Computed values

[r2SCAN+U] rhombohedral MgAl₂TiO₆ [#146]: density = 3.96 g/cm³, energy above competing phases = 43 meV/atom
[DFT (r2SCAN)] hexagonal ZrTa₆Sn₆ [#191]: absorption of a small sphere in water (400 to 700 nm) = 13 μm²/μm³, absorption of a small sphere in water (700 to 1350 nm) = 4.5 μm²/μm³
[DFT (r2SCAN)] Cs2NaAsO4 [P21/m]: nearest neighbours (As–O) = 1.69 Å, nearest neighbours (Na–O) = 2.30 Å, nearest neighbours (Cs–O) = 3.05 Å
[DFT (r2SCAN)] MnAl2Sn [P42/mnm]: net moment = 0.00 μB per atom
[DFT (r2SCAN)] cubic Ge₃N₄ [#220], (110) surface plane: surface energy = 1.95 J/m²
[DFT (r2SCAN)] monoclinic Sr₃InSn₃ [#12]: states at Fermi level with spin-orbit coupling = 0.29 per eV per atom
[DFT (r2SCAN)] Ta4Ni3 [P6/mmm], (10-12) surface, no spin: work function = 4.22 eV
[r2SCAN+rVV10] monoclinic Cs₂CeSm₂S₆ [#12]: volume = 32.2 Å³ per atom
[DFT (r2SCAN)] hexagonal NaBeAs [#194]: rms displacement along one axis at 298 K (Na) = 0.131 Å, rms displacement along one axis at 298 K (Be) = 0.098 Å, rms displacement along one axis at 298 K (As) = 0.093 Å
[DFT (PBEsol)] monoclinic Au₂AgCu₂Zn₂ [#12]: energy of formation = -0.10 eV per atom
[r2SCAN+U] NaMgFeF6 [P321]: energy of formation = -3.14 eV per atom
[r2SCAN+rVV10] tetragonal Ba₃TiS₅ [#140], neutral vacancy on the barium sublattice, site 8h at 0.16 0.66 0, Ba-rich: change of net moment = 0.0 μB
[HSE06+D3] monoclinic (C₄H₄N₂)(As₄O₆)₂ [#12]: net moment = 0.00 μB per atom
[DFT (r2SCAN)] monoclinic Na₆H₄ClF [#12]: energy of formation = -0.99 eV per atom
[hybrid DFT (HSE06)] orthorhombic RbBrO₄ [#62]: calculated least direct gap = 5.74 eV, calculated band gap with spin-orbit coupling = 5.73 eV
[HSE06+SOC] tetragonal LaAgOS [#129], electrons: Seebeck coefficient at 600 K (doping 1e+18 per cm³) = -459 μV/K, Seebeck coefficient at 600 K (doping 1e+19 per cm³) = -265 μV/K, Seebeck coefficient at 600 K (doping 1e+20 per cm³) = -103 μV/K